Simulation summary

- CsKBr<sub>2</sub> [Fm-3m, #225]: DFT-LDA conventional cell volume 513.2 Å³, number of formula units Z 4, volume per atom 32.07 Å³
- BiSbSe<sub>3</sub> [R3m, #160]: DFT-LDA conventional cell volume (hexagonal axes) 391.8 Å³, number of formula units Z 3
- AgC<sub>6</sub> [P6/mmm, #191]: DFT (PBEsol) conventional cell volume 94.35 Å³, number of atoms in the cell 7
- YMoN3 [Ama2]: DFT (PBEsol) conventional cell volume (20 atoms) 286.9 Å³
- Hf2Te3SCl4 [Cm]: SevenNet-l3i5+D3(BJ) (machine-learned potential) conventional cell volume 527.0 Å³, number of formula units Z 2
- PrPtBi [F-43m]: r2SCAN meta-GGA conventional cell volume (Z = 4) 324.7 Å³
- (H3O)PbI3 [P63]: r2SCAN meta-GGA conventional cell volume (16 atoms) 475.5 Å³
- Pb<sub>2</sub>Sn<sub>2</sub>Se<sub>2</sub>STe [Amm2, #38]: r2SCAN+rVV10 conventional cell volume 448.5 Å³, number of formula units Z 2, volume per atom 28.03 Å³
- In<sub>2</sub>Ga<sub>2</sub>GeO<sub>8</sub> [C2/m, #12]: DFT (PBEsol) conventional cell volume 325.2 Å³, number of atoms in the cell 26
- BaCu<sub>2</sub>VS<sub>4</sub> [I222, #23]: r2SCAN meta-GGA conventional cell volume 364.3 Å³, number of formula units Z 2
- rhombohedral In<sub>2</sub>O<sub>3</sub>: DFT-LDA conventional cell volume (hexagonal axes) 376.9 Å³, number of atoms in the cell 30
- W<sub>3</sub>Te [Pm-3n, #223]: MS-PBEl conventional cell volume (Z = 2) 134.5 Å³, volume per atom 16.81 Å³
- BaSrTi<sub>2</sub>O<sub>6</sub> [P4mm, #99]: DFT (PBEsol) conventional cell volume 123.0 Å³, number of atoms in the cell 10
- Pd<sub>4</sub>Al<sub>3</sub> [Immm, #71]: HSE06 hybrid DFT conventional cell volume 205.2 Å³, number of atoms in the cell 14
- Co<sub>3</sub>PtCu<sub>2</sub> [Amm2, #38]: EAM (force field) conventional cell volume 139.7 Å³, number of atoms in the cell 12
- cubic PbHfO<sub>3</sub>: r2SCAN meta-GGA conventional cell volume (Z = 1) 69.86 Å³